At the DFT-r2SCAN level, Ba6Ca2Ru3TaO18 [Cm] shows a mean electron effective mass of 4.00 electron masses.

According to DFT-r2SCAN, the 119Sn Mössbauer resonance in ZrIrPdSn [F4̄3m, no. 216] has an isomer shift against CaSnO3 or SnO2 (Sn) of 1.31 mm/s and a quadrupole splitting (Sn) of 0.00 mm/s.

At the r²SCAN+U level, Mg₅NiO₆ [C2/m, no. 12] shows a net magnetic moment of 0.00 μB per atom.

At the DFT-r2SCAN level, BaCoRhP₂ [I4̄m2, no. 119] shows a volume of 19.1 Å³ per atom.